compound; symmetry; method; result
Sr2AgIn; #225; r2SCAN; "ħω_p (intraband, unscreened) 4.27 eV; lowest volume plasmon energy Ep 6.91 eV; solar-weighted absorptance of an optically thick sample 39 %; visible light transmission (VLT) through a 10 nm film 36 %; mean ε2 over 800–2500 nm (interband only, no Drude term) 16"
Zr4Ru3Cu; #47; r2SCAN; "ħω_p (intraband, unscreened) 4.41 eV; lowest bare plasma energy over all polarisations 3.62 eV; lowest volume plasmon energy Ep 12.75 eV; plasmonic quality factor −ε1/ε2 at 633 nm 0.11; solar-weighted absorptance of an optically thick sample 43 %; visible light transmission (VLT) through a 10 nm film 25 %"
Y2Zn16Si; #160; r2SCAN; "ħω_p (intraband, unscreened) 4.25 eV; lowest bare plasma energy over all polarisations 3.98 eV; lowest volume plasmon energy Ep 12.99 eV; solar-weighted absorptance of an optically thick sample 35 %; visible light transmission (VLT) through a 10 nm film 11 %; width of the hyperbolic region 0.00 eV"
La6In2CO; #225; r2SCAN; "ħω_p (intraband, unscreened) 3.03 eV; lowest volume plasmon energy Ep 8.87 eV; plasmonic quality factor −ε1/ε2 at 633 nm 0.22; solar-weighted absorptance of an optically thick sample 47 %; visible light transmission (VLT) through a 10 nm film 31 %; mean ε2 over 800–2500 nm (interband only, no Drude term) 23"
La2MgRh3Sb4; #115; r2SCAN; "ħω_p (intraband, unscreened) 3.68 eV; lowest bare plasma energy over all polarisations 2.41 eV; lowest volume plasmon energy Ep 14.84 eV; solar-weighted absorptance of an optically thick sample 50 %; visible light transmission (VLT) through a 10 nm film 33 %; width of the hyperbolic region 0.00 eV"
Y3Pt8Cu; #160; r2SCAN; "ħω_p (intraband, unscreened) 4.01 eV; lowest bare plasma energy over all polarisations 3.96 eV; solar-weighted absorptance of an optically thick sample 40 %; visible light transmission (VLT) through a 10 nm film 17 %; width of the hyperbolic region 0.00 eV; mean ε2 over 800–2500 nm (interband only, no Drude term) 40"
WPd2Pt3; #10; r2SCAN; "ħω_p (intraband, unscreened) 5.66 eV; lowest bare plasma energy over all polarisations 3.46 eV; plasmonic quality factor −ε1/ε2 at 633 nm 0.24; solar-weighted absorptance of an optically thick sample 28 %; visible light transmission (VLT) through a 10 nm film 13 %; width of the hyperbolic region 0.00 eV"
HfTiC; #156; r2SCAN; "ħω_p (intraband, unscreened) 3.61 eV; lowest bare plasma energy over all polarisations 2.62 eV; lowest volume plasmon energy Ep 16.90 eV; plasmonic quality factor −ε1/ε2 at 633 nm 0.01; solar-weighted absorptance of an optically thick sample 52 %; visible light transmission (VLT) through a 10 nm film 44 %"
BaIn4Ge2; #136; r2SCAN; "ħω_p (intraband, unscreened) 4.20 eV; lowest bare plasma energy over all polarisations 3.64 eV; lowest volume plasmon energy Ep 11.24 eV; plasmonic quality factor −ε1/ε2 at 633 nm 0.81; solar-weighted absorptance of an optically thick sample 26 %; visible light transmission (VLT) through a 10 nm film 15 %"
SrPd6Ge4; #187; r2SCAN; "ħω_p (intraband, unscreened) 3.63 eV; lowest bare plasma energy over all polarisations 3.31 eV; lowest volume plasmon energy Ep 14.86 eV; plasmonic quality factor −ε1/ε2 at 633 nm 0.00; solar-weighted absorptance of an optically thick sample 41 %; visible light transmission (VLT) through a 10 nm film 28 %"
Ni8ZnGe2; #71; r2SCAN; "ħω_p (intraband, unscreened) 3.60 eV; lowest bare plasma energy over all polarisations 3.06 eV; lowest volume plasmon energy Ep 16.74 eV; plasmonic quality factor −ε1/ε2 at 633 nm 0.63; solar-weighted absorptance of an optically thick sample 35 %; visible light transmission (VLT) through a 10 nm film 29 %"
Y2Pd6P; #225; r2SCAN; "ħω_p (intraband, unscreened) 3.63 eV; lowest volume plasmon energy Ep 10.69 eV; solar-weighted absorptance of an optically thick sample 45 %; visible light transmission (VLT) through a 10 nm film 32 %; mean ε2 over 800–2500 nm (interband only, no Drude term) 38"
Co2Sn3; #194; r2SCAN; "ħω_p (intraband, unscreened) 3.94 eV; lowest bare plasma energy over all polarisations 1.35 eV; lowest volume plasmon energy Ep 15.27 eV; solar-weighted absorptance of an optically thick sample 42 %; visible light transmission (VLT) through a 10 nm film 20 %; width of the hyperbolic region 0.14 eV"
IrZnSn; #129; r2SCAN; "ħω_p (intraband, unscreened) 5.03 eV; lowest volume plasmon energy Ep 15.18 eV; solar-weighted absorptance of an optically thick sample 53 %; visible light transmission (VLT) through a 10 nm film 27 %; width of the hyperbolic region 0.00 eV; mean ε2 over 800–2500 nm (interband only, no Drude term) 5.1"
dhcp iron monohydride; #194; r2SCAN; "ħω_p (intraband, unscreened) 5.17 eV; lowest bare plasma energy over all polarisations 4.70 eV; lowest volume plasmon energy Ep 21.26 eV; solar-weighted absorptance of an optically thick sample 42 %; visible light transmission (VLT) through a 10 nm film 26 %; width of the hyperbolic region 0.00 eV"
Ni2PdZn8; #65; r2SCAN; "ħω_p (intraband, unscreened) 6.42 eV; lowest bare plasma energy over all polarisations 6.11 eV; lowest volume plasmon energy Ep 13.57 eV; plasmonic quality factor −ε1/ε2 at 633 nm 0.84; solar-weighted absorptance of an optically thick sample 30 %; visible light transmission (VLT) through a 10 nm film 36 %"